Within SCAN, Cu2NbSbO6 in C2/m is found to have a magnetization M of 0.00 μB/atom. Au₂In₂Sc₃ in Cmmm was studied in DFT-r2SCAN, where its magnetization M equals 0.00 μB/atom. Within r²SCAN+rVV10, CuPt₄Sb₃ in R3̄m is found to have a magnetization M of 0.00 μB/atom. Within DFT-r2SCAN, Li₂SiSrTe₄ in I4̄2m is found to have a magnetization M of 0.00 μB/atom. Within r²SCAN+U, AgCl₆NaPu in P3̄1c is found to have a magnetization M of 0.44 μB/atom. Within TPSS, Co₃Ga₂Mn in P3̄m1 is found to have a magnetization M of 0.77 μB/atom. Within DFT (LDA), Co₄Ni₂TaTi in Pmm2 (in the TiTaCo₄Pt₂ lattice) is found to have a magnetization M of 0.29 μB/atom. Within DFT-HSE06, CrF₆Pb in R3̄m (in the PbRhF₆ lattice) is found to have a magnetization M of 0.25 μB/atom. Within r²SCAN+U+rVV10, F₆K₂OW in Cm is found to have a magnetization M of 0.00 μB/atom. NbFeRuAl in P4/nmm was studied in DFT-r2SCAN, where its magnetization M equals 0.00 μB/atom. Within BLYP, B₂CLuNi₂ in I4/mmm is found to have a magnetization M of 0.00 μB/atom. AsBeCsO₄ in Pna2₁ was studied in DFT-r2SCAN, where its magnetization M equals 0.00 μB/atom. Within r²SCAN+rVV10, BiCLa₄Te in Cmcm is found to have a magnetization M of 0.00 μB/atom. Within r²SCAN+U, AlCrTaO6 in P42nm is found to have a magnetization M of 0.22 μB/atom. BiCrPaO6 in P-31c was studied in DFT-r2SCAN, where its magnetization M equals 0.00 μB/atom. Ru₅Si₃ in Pbam was studied in DFT-r2SCAN, where its magnetization M equals 0.00 μB/atom. Within DFT-r2SCAN, N₂OTiZn₂ in P6₃mc is found to have a magnetization M of 0.00 μB/atom. Within DFT-PBEsol, CdCrO₁₀Si₄ in P4/ncc is found to have a magnetization M of 0.25 μB/atom. Cr₂Na₂Te₆V in C2/m was studied in r²SCAN+rVV10, where its magnetization M equals 0.68 μB/atom. Within r²SCANh, AsBi₃O₃₆Ta₁₂ in Cm is found to have a magnetization M of 0.00 μB/atom. Within DFT-r2SCAN, Co₂Mg₃Tb₂ in Cmmm (remark: 4f moments left out) is found to have a magnetization M of 0.00 μB/atom. YMg in P4/nmm was studied in DFT-r2SCAN, where its magnetization M equals 0.00 μB/atom. K₂O₁₂Os₃Ti in C2 was studied in DFT-r2SCAN, where its magnetization M equals 0.06 μB/atom. CMo₂PuSi₂ in P4/mmm was studied in DFT-r2SCAN, where its magnetization M equals 0.00 μB/atom.